First-principles data

C26H32N2O8 (P-1, no. 2) by r²SCAN+rVV10 -> nearest-neighbour H–O distance 1.01 Å, nearest-neighbour C–H distance 1.08 Å, nearest-neighbour C–O distance 1.22 Å, nearest-neighbour C–N distance 1.33 Å
GaO12P3Ti2 (R-3c, no. 167) by r²SCAN -> electron self-trapping energy 0.95 eV, self-trapped electron level depth 1.75 eV
Ta-Nb-W compound TaNb2W2 (Cmcm, no. 63) by r²SCAN -> DOS at EF 0.87 per eV per atom
Er-Au-In compound ErAuIn (P-62m, no. 189) by r²SCAN -> L* value 80, a* -3, b* (CIELAB color) 10, CIELAB chroma 10
FrKSnS3 (C2/m) by r²SCAN+rVV10 -> principal EFG component Vzz at the Fr site 11.3 ×10²¹ V/m², quadrupole asymmetry parameter for francium 0.06, principal EFG component Vzz at the K site -0.80 ×10²¹ V/m², quadrupole asymmetry parameter for potassium 0.75, size of the K NMR quadrupolar coupling CQ 1.16 MHz, frequency of the uppermost K NQR line 0.634 MHz
FrLaO2 (francium lanthanum oxide) (P63/mmc, no. 194) by GGA-PBEsol -> lowest Γ-point phonon frequency excluding acoustic modes (imaginary reported as negative) 31.26 cm^-1, one-third of the trace of the high-frequency dielectric tensor 4.491, directionally averaged long-wavelength refractive index 2.119, optical anisotropy Δn (ne − no) -0.074
ZrTaAl6 (P4/mmm) by r²SCAN -> nearest-neighbour Al–Al distance 2.75 Å, nearest-neighbour Ta–Al distance 2.75 Å, nearest-neighbour Zr–Al distance 2.75 Å
CaMg2O8P2 (P-3, no. 147) by r²SCAN -> conduction-band density-of-states effective mass 0.51 m₀, 300 K effective density of conduction-band states NC 9.2e+18 per cm³, energy offset of the second conduction band from the first 2.21 eV, effective mass (holes) 8.1 m₀, density of states effective mass of holes 15 m₀, effective density of states in the valence band at room temperature 1.5e+21 per cm³
S4SeZn5 (P3m1, no. 156), at a temperature of 300 K by r²SCAN -> a-axis phonon thermal conductivity κph 21 W/mK, κL along b 21 W/mK, c-axis phonon thermal conductivity kph 15 W/mK
Nb-Ru-Au compound NbRu2Au (P4/mmm, no. 123) by r²SCAN -> σ_abs/V for a small spherical nanoparticle in water at λ = 400–700 nm 6.7 μm²/μm³, σ_abs/V for a small spherical nanoparticle in water at λ = 700–1350 nm 2.6 μm²/μm³
NaMgHgSb (sodium magnesium mercury antimonide) (F-43m, no. 216) by r²SCAN -> E above hull 127 meV per atom, cohesive energy Ec 1.82 eV atom⁻¹, volumetric mass density 6.40 g/cm³, energy of formation including the spin-orbit interaction -0.374 eV atom⁻¹
MoN4 (molybdenum nitride) (P312, no. 149), double counting: following, bands: r2scan, kelvin: 600 by r²SCAN+DMFT at 600 K, paramagnetic -> DMFT bandgap Eg in the PM phase 0.0 eV, effective mass enhancement from dynamical mean-field theory 1.00, electronic specific heat coefficient γ per formula unit from dynamical mean-field theory 7.0 mJ/(mol K²), largest long-time local moment (z component, paramagnetic DMFT) 0.11 Bohr magnetons, maximum instantaneous local moment along a single axis (DMFT) 1.67 Bohr magnetons
Cs3AcU2S9 (cesium actinium uranium sulfide) (P-3m1, no. 164) by r²SCAN+rVV10 -> principal EFG component Vzz at the Ac site -6.00 ×10²¹ V/m², quadrupole asymmetry parameter for actinium 0.00
Bi3InS6 (bismuth indium sulfide) (R3m, no. 160) by HSE06+D3(BJ) -> lowest Γ-point phonon frequency excluding acoustic modes (imaginary reported as negative) 21.93 cm^-1
La3Mn4Sn4 (Immm), (100) surface, ending in La3Mn4Sn4 over La3Mn4Sn4 by r²SCAN -> site-projected magnetic moment of the outermost Mn atoms 4.21 Bohr magnetons
anti-K2NiF4-type Ca4OSb2 by HSE -> net magnetization 0.0 μ_B/atom
amorphous SiO2/largely crystalline HfO2 with an oxide layer of 75% Lu and 25% Ti by r²SCAN with HSE06's opening (remark: a learned potential made the glass) -> calculated band gap Eg of the slab 4.614 eV
MnFeAlSi (manganese iron aluminum silicide) (Pmmm, no. 47) by r²SCAN -> elastic constant C44 170 GPa, elastic constant C55 89.2 GPa, elastic constant C66 91.7 GPa
Sr2RhO4 (I4/mmm) by r²SCAN -> occupation n_4d per Rh atom 6.9, occupied Rh 4d band center relative to the Fermi level -3.86 eV, occupation n_2p per O atom 5.1, occupied O 2p band center relative to the Fermi level -3.14 eV
Zn2CrN3 (zinc chromium nitride) (Cmc21, no. 36) by r²SCAN -> net magnetization 0.2 μ_B/atom
CSiSn8 (I-4, no. 82) by GGA-PBEsol (remark: without LO-TO splitting) -> maximum zone-center phonon frequency (no LO-TO splitting) 519 cm^-1
AlSb (aluminum antimonide), p-type conduction by HSE06 + spin-orbit coupling -> thermopower at room temperature for a doping level of 1e+18 cm⁻³ 431 μV/K, thermopower at room temperature for a doping level of 1e+19 cm⁻³ 239 μV/K, thermopower at room temperature for a doping level of 1e+20 cm⁻³ 88 μV/K, thermopower at room temperature for a doping level of 1e+21 cm⁻³ 30 μV/K
O7Se2Tb2 (P42/ncm, no. 138), at a temperature of 300 K by r²SCAN -> phonon frequency at which cumulative κ_lat reaches 50% of the total 49 cm^-1, phonon frequency at which cumulative κ_lat reaches 90% of the total 383 cm^-1
VSb4O12 (P1) by r²SCAN+U -> occupation n_3d per V atom 2.9, centroid of the occupied V 3d PDOS (E_VBM = 0) -3.14 eV, occupation n_5s per Sb atom 0.7, centroid of the occupied Sb 5s PDOS (E_VBM = 0) -8.76 eV, occupation n_5p per Sb atom 1.1, centroid of the occupied Sb 5p PDOS (E_VBM = 0) -5.41 eV